DFT results

A random alloy of HfSe1.125S1.875 (space group P21/m) was studied in r2SCAN+rVV10, where its mean Hf–Se NN distance equals 2.74 angstrom, its mean Hf–S NN distance equals 2.67 angstrom, its average Se–Se nearest-neighbor distance equals 2.35 angstrom, its mean Se–S NN distance equals 2.22 angstrom and its average S–S nearest-neighbor distance equals 2.08 angstrom.

Within r2SCAN+U, a random alloy of Sr2Mo0.75Ru0.25O4 (space group I4/mmm) (remark: One of its two starts of the spins gave no result, and may have been far lower, so its energies are only upper limits) is found to have a mean Mo–O NN distance of 2.00 angstrom and a mean Ru–O NN distance of 2.01 angstrom.

Within r2SCAN, a random alloy of Lu0.65Bi0.35VO4 (space group I41/a) is found to have a mean Lu–O NN distance of 2.33 angstrom and a mean Bi–O NN distance of 2.43 angstrom.

A random alloy of (Ti0.75V0.25)2AlC (space group P63/mmc) was studied in r2SCAN, where its mean Ti–C NN distance equals 2.10 angstrom and its mean V–C NN distance equals 2.03 angstrom.

Within r2SCAN, a random alloy of InAlN (25% In) (space group P63mc) is found to have a mean In–N NN distance of 2.12 angstrom and a mean Al–N NN distance of 1.91 angstrom.

Within r2SCAN, a random alloy of Mn0.5Zn0.5Pd (space group P4/mmm) is found to have an average Mn–Mn nearest-neighbor distance of 2.85 angstrom, a mean Mn–Zn NN distance of 2.88 angstrom, a mean Mn–Pd NN distance of 2.69 angstrom, an average Zn–Zn nearest-neighbor distance of 2.89 angstrom and a mean Zn–Pd NN distance of 2.66 angstrom.

Within r2SCAN, a random alloy of Si0.633Tc0.367C (space group F-43m) is found to have a mean Si–C NN distance of 1.89 angstrom and a mean Tc–C NN distance of 2.04 angstrom.

A random alloy of La2MgRh0.5Ti0.5O6 (space group P21/c) was studied in r2SCAN, where its mean Rh–O NN distance equals 2.00 angstrom and its mean Ti–O NN distance equals 1.96 angstrom.

Within r2SCAN+rVV10, a random alloy of CdSn0.1Ge0.9As2 (space group I-42d) is found to have a mean Sn–As NN distance of 2.59 angstrom and a mean Ge–As NN distance of 2.44 angstrom.

Within r2SCAN, a random alloy of Y0.25Sc0.75B2 (space group P6/mmm) is found to have a mean Y–B NN distance of 2.62 angstrom and a mean Sc–B NN distance of 2.57 angstrom.

A random alloy of (Ag0.875Cu0.125)2ZnSiS4 (space group Pc) was studied in r2SCAN, where its mean Ag–S NN distance equals 2.55 angstrom and its mean Cu–S NN distance equals 2.35 angstrom.

A random alloy of (Gd0.375La0.625)2CuO4 (space group I4/mmm) was studied in r2SCAN, where its mean Gd–O NN distance equals 2.28 angstrom and its mean La–O NN distance equals 2.37 angstrom.

Within r2SCAN, a random alloy of Ir0.25Ti0.75O2 (space group P42/mnm) is found to have a mean Ir–O NN distance of 1.99 angstrom and a mean Ti–O NN distance of 1.96 angstrom.

A random alloy of Cd0.233Mg0.767CN2 (space group R-3m) was studied in r2SCAN, where its mean Cd–N NN distance equals 2.35 angstrom and its mean Mg–N NN distance equals 2.21 angstrom.

Within r2SCAN, a random alloy of Ba0.75Ca0.25WO4 (space group I41/a) is found to have a mean Ba–O NN distance of 2.74 angstrom and a mean Ca–O NN distance of 2.55 angstrom.

Within r2SCAN+U, a random alloy of Ni0.25Fe0.75TiO3 (space group R-3) is found to have a mean Ni–O NN distance of 2.10 angstrom and a mean Fe–O NN distance of 2.14 angstrom.

Within r2SCAN, a random alloy of Gd2.167Y0.833GaO6 (space group Cmc21) is found to have a mean Gd–O NN distance of 2.39 angstrom and a mean Y–O NN distance of 2.36 angstrom.